{"compound": "Li3MgPt2", "space_group": "#25", "method": "r2SCAN+rVV10", "unit cell volume (6 atoms) [Å³]": 85.68}
{"compound": "Ga7AlP8", "space_group": "#216", "method": "r2SCAN", "unit cell volume [Å³]": 1299, "number of formula units Z": 4}
{"compound": "CuNbO3", "space_group": "#167", "method": "MACE-MPA-0 (machine-learned potential)", "unit cell volume (hexagonal axes) [Å³]": 347.3, "number of formula units Z": 6}
{"compound": "PdSbPo", "space_group": "#146", "method": "r2SCAN+rVV10", "unit cell volume (hexagonal axes) [Å³]": 896.4, "number of formula units Z": 12}
{"compound": "Li5Mn7O16", "space_group": "#146", "method": "r2SCAN+U", "unit cell volume (hexagonal axes, Z = 6) [Å³]": 1625}
{"compound": "RbNa2AgF8", "space_group": "#2", "method": "r2SCAN", "unit cell volume (Z = 1) [Å³]": 184.4}
{"compound": "CoSn4", "space_group": "#142", "method": "r2SCAN+rVV10", "unit cell volume (40 atoms) [Å³]": 881.2, "volume per atom [Å³]": 22.03}
{"compound": "Pb3HgSe2Te2", "space_group": "R-3m", "method": "GFN1-xTB (tight binding)", "unit cell volume (hexagonal axes) [Å³]": 653.0, "number of atoms in the cell": 24}
{"compound": "Y2Ni2GeSi", "space_group": "P-6m2", "method": "HSE06", "unit cell volume (6 atoms) [Å³]": 106.8}
{"compound": "CsSi8H", "space_group": "#10", "method": "r2SCAN", "unit cell volume [Å³]": 429.8, "number of atoms in the cell": 20, "volume per atom [Å³]": 21.49}
{"compound": "HfZr2O", "space_group": "#15", "method": "PBEsol", "unit cell volume [Å³]": 274.9, "number of atoms in the cell": 16}
{"compound": "Hf2TiRuN4", "space_group": "Pmmm", "method": "PET-OMat-S (machine-learned potential)", "unit cell volume [Å³]": 86.46, "number of formula units Z": 1, "volume per atom [Å³]": 10.81}